| compound | space group | case | method | remark | result | experimental value |
|---|---|---|---|---|---|---|
| AmAgZnP2 | P3m1 | - | r²SCAN | - | absolute value of the spin moment μS at the Am site (SOC included) 5.83 Bohr magnetons; absolute value of the spin moment μS at the P site (SOC included) 0.11 Bohr magnetons; total spin magnetic moment with spin-orbit coupling 5.89 μB per formula unit | - |
| TaO2Cl | Cmcm | - | r2SCAN+SOC | - | spin splitting ΔEVB 0.00 meV; valence-band linear Rashba/Dresselhaus spin-splitting coefficient 0.00 eV Å; spin splitting ΔCB 0.00 meV; spin-splitting coefficient α for conduction electrons 0.00 eV Å | - |
| amorphous Si40N40O20 | - | Br incorporated on the O site | HSE | this method missed its lab check in oxides; a learned potential made the glass | SD of vertical charge transition level from E_VBM across defect sites (q: 0 → +1) 0.79 eV; SD of vertical charge transition level from E_VBM across defect sites (q: 0 → -1) 0.77 eV | - |
| Ag1 Er1 Mg1 | P-62m, No. 189 | - | r²SCAN | - | absorption cross section per particle volume (C_abs/V) for a small sphere immersed in water, 400 to 700 nm 24 μm²/μm³; absorption cross section per particle volume (C_abs/V) for a small sphere immersed in water, 700 to 1350 nm 5.5 μm²/μm³ | - |
| C20H10Cl6O2 | P-1, No. 2 | - | r2SCAN+rVV10 | - | volume per atom 12.3 Å³ per atom | - |
| Au1 In3 Pd12 | P4/mmm, No. 123 | - | r²SCAN | - | mean Bader basin volume V_Bader of Pd 16.1 Å^3; mean Bader basin volume V_Bader of Au 17.4 Å^3; mean Bader basin volume V_Bader of In 14.5 Å^3 | - |
| Li2Sn(OH)6·2H2O | P21/c, No. 14 | - | r2SCAN shifted to the HSE06 gap | - | energy at which direct absorption first reaches 1 per micrometre 6.37 eV; computed absorption onset energy minus bandgap 0.27 eV; energy at which direct absorption first reaches 10 per micrometre 7.00 eV; linear absorption coefficient (direct transitions, 589 nm) 0.00 per μm; theoretical maximum power conversion efficiency of a 0.5 μm thick solar cell from direct absorption 0.0 % | - |
| monolayer BiOBr on Sb(0001) | - | - | r2SCAN+rVV10 with HSE06 band edges | this method failed a lab check: a barrier's change between two contacts, against spectra | Schottky barrier height for holes 3.25 eV | - |
| ZnRh2O4 spinel | - | - | r²SCAN | - | Fröhlich coupling constant α for electrons 0.562; polaron binding energy E_pol (electron) 35 meV; polaron effective mass m*p (electron) 0.64 mₑ; dimensionless Fröhlich hole–phonon coupling constant 1.17; binding energy of the hole polaron 74 meV; m_pol (holes) 3.1 mₑ | - |
| F1 In1 O1 | Pbcm, No. 57 | - | r²SCAN | - | energy above hull (E_hull) 37 meV per atom; cohesive energy 4.31 eV/atom; mass density 6.60 g cm⁻³ | F1 In1 O1 (Fddd): density 6.6 g/cm³ |
| CsDyBi2Se5 | Pnma | - | r2SCAN+rVV10 | - | shear modulus of elasticity 17 GPa; Young's modulus 44 GPa | - |
| Nb4 O12 Sr3 | Im-3, No. 204 | - | r2SCAN+DMFT at 600 K | - | magnetic-ion contribution to the states at the poorer edge of the DMFT gap (0 if there is no gap or a wide band sets it) 0.00 % | - |
| Ga2O3(100) (β-gallia structure) covered by Rh(001) | - | - | r2SCAN+rVV10 | - | equilibrium interfacial distance d0 2.17 Å | - |
| Ga3 Rh1 | P42/mnm, No. 136 | mobile holes (h⁺) | r2SCAN+SOC | The undoped crystal's own electrons and holes change the coefficient by 10 μV/K or more up to 10²¹ per cm³ at 300 K, up to 10²¹ at 600 K and up to 10²¹ at 900 K, and the second set's often at heavier doping and lower temperature too. Those values, of which some even have their sign reversed, hang on the overlap, and on giving electrons and holes the same relaxation time. HSE06 gives these bands no gap | Seebeck coefficient (1e+18 cm⁻³ doping, 600 K) -1 μV K⁻¹; Seebeck coefficient (1e+19 cm⁻³ doping, 600 K) -1 μV K⁻¹; Seebeck coefficient (1e+20 cm⁻³ doping, 600 K) 2 μV K⁻¹; Seebeck coefficient (1e+21 cm⁻³ doping, 600 K) 17 μV K⁻¹ | - |
| bixbyite In2O3 | - | Zn incorporated on the In sublattice | r²SCAN | - | acceptor ionization energy (0/−) 0.52 eV | - |
| O39 Sr16 V12 | P1, No. 1 | - | r2SCAN+U | - | mean Bader basin volume V_Bader of Sr 15.7 Å^3; mean Bader basin volume V_Bader of V 7.0 Å^3; mean Bader basin volume V_Bader of O 12.8 Å^3 | - |
| F5 K1 Se1 | Pnma, No. 62 | - | r²SCAN | - | energy separation ΔE to the next valence band 0.00 eV | - |
| La2 Te1 | Cmcm, No. 63 | - | r2SCAN+rVV10 | - | reflectivity (450 nm) 28 %; reflectivity (550 nm) 55 %; reflectivity (633 nm) 59 %; reflectivity (650 nm) 59 % | - |
| a-Al2O3–TcTi interface | - | - | r²SCAN | a learned potential made the glass; this method failed a lab check: effective work function on HfO₂ | effective work function 4.011 eV | - |
| Pt1 S1 Se1 | C2/m, No. 12 | - | r2SCAN+rVV10 and r2SCAN | - | dimensionless Fröhlich hole–phonon coupling constant 0.118; binding energy of the hole polaron 3.7 meV; mean longitudinal optical phonon energy 31 meV | - |
| C4H6F4Li2N2O11S4 | P-1, No. 2 | - | r2SCAN+rVV10 | - | distance between the nearest carbon and hydrogen atoms 1.08 Å; distance between the nearest carbon and oxygen atoms 1.21 Å; distance between the nearest sulfur and oxygen atoms 1.42 Å; distance between the nearest nitrogen and sulfur atoms 1.56 Å; distance between the nearest sulfur and fluorine atoms 1.58 Å; distance between the nearest lithium and oxygen atoms 1.90 Å | - |
| ordered LaGa2.5Al1.5 | Ibam, No. 72 | - | r²SCAN | - | La 5d orbital occupancy per atom 2.1; DOS-weighted average of E − EF over occupied La 5d states -2.88 eV; La 4f orbital occupancy per atom 0.2; DOS-weighted average of E − EF over occupied La 4f states -1.49 eV; Ga 4s orbital occupancy per atom 1.0; DOS-weighted average of E − EF over occupied Ga 4s states -6.98 eV | - |
| single-layer PtTe2 supported on Zn(0001) | - | - | r2SCAN+rVV10 with HSE06 band edges | this method failed a lab check: a barrier's change between two contacts, against spectra | Schottky barrier height for electrons 0.574 eV; Schottky barrier height for holes 0.0770 eV | - |
| As2 S2 Se1 | P21/c, No. 14 | native S interstitial | r2SCAN+rVV10 with HSE06 band edges | - | zero-phonon line (ZPL) for electron capture at q = +1 1.57 eV; reorganization energy for electron capture by the q = +1 defect 0.27 eV; mean phonon energy Eph for capture of an electron by the +1 charge state 23 meV; S (Huang–Rhys, lower bound) for e⁻ capture at q = +1 11.8; classical energy barrier to non-radiative electron capture by the defect in charge state +1 1.53 eV; free-to-bound emission peak (radiative electron capture, initial q = +1) 1.30 eV | - |